First-principles data

Ag<sub>2</sub>CuUCl<sub>8</sub> (No. 10) by r2SCAN+rVV10 -> magnetic moment 0.00 μB per formula unit
VSn<sub>3</sub>S<sub>3</sub>Se<sub>5</sub> (No. 6) by HSEsol (remark: another spin order may be lower) -> magnetic moment 1.00 μB per formula unit
LiAg2AuCl6 (P-1) by r2SCAN+rVV10 -> magnetic moment 0.00 μB per formula unit
Pd<sub>3</sub>S<sub>2</sub> (No. 155) by r2SCAN+rVV10 -> magnetic moment 0.00 μB per formula unit
KWF<sub>7</sub> (No. 63) by DFT (r2SCAN) -> magnetic moment 0.00 μB per formula unit
VSnS<sub>2</sub>Se<sub>2</sub> (No. 164) by vdW-DF-cx (remark: another spin order may be lower) -> magnetic moment 1.04 μB per formula unit
PbSc<sub>2</sub>Te<sub>3</sub>Se (No. 160) by DFT (r2SCAN) -> magnetic moment 0.00 μB per formula unit
Co2IrNi (P4/mmm) by DFT-PBEsol (remark: another spin order may be lower) -> magnetic moment 4.19 μB per formula unit
Fe<sub>2</sub>Ni (No. 63) by DFT-PBEsol -> magnetic moment 5.89 μB per formula unit
Sc<sub>2</sub>Ru<sub>5</sub>RhAl<sub>4</sub> (No. 164) by SCAN (remark: the magnetic order is undecided) -> magnetic moment 0.34 μB per formula unit
CsHBr<sub>2</sub> (No. 140) by r2SCAN+rVV10 -> magnetic moment 0.00 μB per formula unit
Ni2GaO2(BO3) (Pbam) by r2SCAN+U -> magnetic moment 0.00 μB per formula unit